{"formula": "magnesium tantalum antimonide (MgTaSb)", "sg": "P4/nmm", "xc": "PET-OMAD-S (machine-learned potential)", "unit cell volume [Å³]": 124.1, "number of formula units Z": 2}
{"formula": "Zn2GeSnAs4", "sg": "I-42m", "xc": "MACE-MPA-0 (machine-learned potential)", "unit cell volume [Å³]": 397.4, "number of formula units Z": 2, "volume per atom [Å³]": 24.84}
{"formula": "thallium mercury telluride (Tl2Hg3Te4)", "sg": "C2/c", "xc": "vdW-DF3-opt2", "unit cell volume [Å³]": 1162, "number of atoms in the cell": 36, "volume per atom [Å³]": 32.28}
{"formula": "Bi4SeS4Te", "sg": "Cm", "xc": "PBE+D3(BJ)", "unit cell volume [Å³]": 546.9, "number of atoms in the cell": 20}
{"formula": "V-Mo-Fe compound V6MoFe", "sg": "Cmmm", "xc": "SCAN+rVV10", "unit cell volume [Å³]": 205.4, "number of atoms in the cell": 16, "volume per atom [Å³]": 12.84}
{"formula": "rock salt CaTe", "xc": "PBEsol+D3(BJ)+SOC", "unit cell volume (8 atoms) [Å³]": 238.2, "volume per atom [Å³]": 29.78}
{"formula": "Ba3As2Sb", "sg": "P-62m", "xc": "PBEsol", "unit cell volume [Å³]": 448.7, "number of atoms in the cell": 12}
{"formula": "CuAgMgSiSe2Te2", "sg": "C2", "xc": "PET-OMat-S (machine-learned potential)", "unit cell volume (Z = 2) [Å³]": 430.9}
{"formula": "CdCu3O4", "sg": "R3m", "xc": "vdW-DF3-opt2", "unit cell volume (hexagonal axes, 24 atoms) [Å³]": 297.7}
{"formula": "Y2IrAuC", "sg": "P4/mmm", "xc": "LDA", "unit cell volume [Å³]": 91.71, "number of formula units Z": 1}
{"formula": "Sc3InO6", "sg": "R-3", "xc": "PBEsol", "unit cell volume (hexagonal axes, Z = 6) [Å³]": 729.1}
{"formula": "potassium chromium fluoride (K2CrF8)", "sg": "C2/m", "xc": "r²SCAN", "unit cell volume [Å³]": 375.5, "number of formula units Z": 2, "volume per atom [Å³]": 17.07}
{"formula": "beta-BaB4O7", "xc": "r²SCAN", "unit cell volume (Z = 4) [Å³]": 426.7, "volume per atom [Å³]": 8.890}
{"formula": "ZrSi2", "sg": "Cmcm", "xc": "r²SCAN", "unit cell volume (12 atoms) [Å³]": 201.0}
{"formula": "magnesium molybdenum selenide (MgMo5Se8)", "sg": "F-43m", "xc": "AM05", "unit cell volume [Å³]": 1180, "number of formula units Z": 4, "volume per atom [Å³]": 21.07}
{"formula": "PbSi2C2Sn", "sg": "P3m1", "xc": "MACE-MPA-0 (machine-learned potential)", "unit cell volume [Å³]": 216.6, "number of formula units Z": 2}